When Ba2TaO4 (space group I4/mmm) is calculated with r2SCAN, the rms Fermi velocity is 0.50 ×10⁶ m/s, the logarithmic moment ωln of the Eliashberg function is 24 meV, the α²F(ω)/ω-weighted RMS phonon energy is 36 meV, the λ⟨ω²⟩ is 470 meV², the phonon energy at which the cumulative electron-phonon coupling λ(ω) reaches half its total is 28 meV and the energy of the highest-frequency phonon mode is 83 meV. When Hf3Te2 (space group I4/mmm) is calculated with PBEsol+SOC, the rms Fermi velocity is 0.44 ×10⁶ m/s, the logarithmic moment ωln of the Eliashberg function is 8.2 meV, the α²F(ω)/ω-weighted RMS phonon energy is 10 meV, the λ⟨ω²⟩ is 41 meV², the phonon energy at which the cumulative electron-phonon coupling λ(ω) reaches half its total is 6.8 meV and the energy of the highest-frequency phonon mode is 22 meV. When B1 LaSb is calculated with PBEsol+SOC, the rms Fermi velocity is 0.47 ×10⁶ m/s, the density of states at the Fermi level for both spins is 0.15 per eV per atom, the electron-phonon coupling strength is 0.09, the transport EPC parameter is 0.10, the phonon energy at 50% of the integrated transport EPC strength λtr is 16 meV and the phonon energy at 50% accumulation of the 77 K electrical resistivity is 16 meV. When B19 IrW is calculated with PBEsol+SOC, the rms Fermi velocity is 0.58 ×10⁶ m/s, the logarithmic moment ωln of the Eliashberg function is 18 meV, the α²F(ω)/ω-weighted RMS phonon energy is 19 meV, the λ⟨ω²⟩ is 140 meV², the phonon energy at which the cumulative electron-phonon coupling λ(ω) reaches half its total is 18 meV and the energy of the highest-frequency phonon mode is 27 meV. When monoclinic Pd7Se2 (space group P2_1/c, No. 14) is calculated with PBEsol, the rms Fermi velocity is 0.26 ×10⁶ m/s, the logarithmic moment ωln of the Eliashberg function is 9.9 meV, the α²F(ω)/ω-weighted RMS phonon energy is 13 meV, the λ⟨ω²⟩ is 70 meV², the phonon energy at which the cumulative electron-phonon coupling λ(ω) reaches half its total is 10 meV and the energy of the highest-frequency phonon mode is 29 meV. When Y3Mg3Pt2Cu (space group P-62m) is calculated with PBEsol+SOC, the rms Fermi velocity is 0.34 ×10⁶ m/s, the logarithmic moment ωln of the Eliashberg function is 12 meV, the α²F(ω)/ω-weighted RMS phonon energy is 15 meV, the λ⟨ω²⟩ is 95 meV², the phonon energy at which the cumulative electron-phonon coupling λ(ω) reaches half its total is 13 meV and the energy of the highest-frequency phonon mode is 36 meV.